Simulation summary

1. Mg2Rh4SnGe (P4/mmm), 119Sn Mössbauer spectrum: DFT-r2SCAN isomer shift (IS) at the Sn site relative to CaSnO3 or SnO2 1.22 mm/s, quadrupole splitting ΔEQ of Sn 0.00 mm/s, Vzz(Sn) 0.049 ×10²¹ V/m², EFG asymmetry (Sn) 0.00
2. tetragonal Fe2TiIn intermetallic (No. 123): DFT-r2SCAN magnetization 0.69 T, spin polarization ratio at the Fermi level -29 %
3. C28H34CdN6O10 (P-1): r2SCAN+rVV10 effective mass of electrons (3° from the normal to the a–c plane) 12 m₀, conduction-band effective mass at 20° from [101] 29 m₀
4. Ni6RhGa (C2/m): DFT-r2SCAN ρλ figure of merit along the worst transport axis 12.0 ×10⁻¹⁶ Ω m², current spin polarization 67 %
5. tetragonal ScTaO4 (scandium orthotantalate) (No. 141): DFT-r2SCAN calculated band gap 4.42 eV
6. tetragonal zinc gold iodide (ZnAu2I4) (No. 121): r2SCAN+rVV10 mh (∥ ab) 0.72 m₀, m*h,∥c 0.96 m₀
7. orthorhombic Pb3O2I2 (No. 62): r2SCAN+rVV10 Pugh's ductility index (B/G) 2.35, longitudinal speed of sound 2.26 km s⁻¹, transverse acoustic velocity 1.18 km s⁻¹, Debye-averaged speed of sound 1.32 km s⁻¹, ΘD 128 K, minimal lattice thermal conductivity (k_min) 0.28 W/(m K)
8. tetragonal Cs4Ti3SiB4O16(103) slab (No. 121): DFT-r2SCAN (remark: may be polar) γ_surf 0.92 J/m²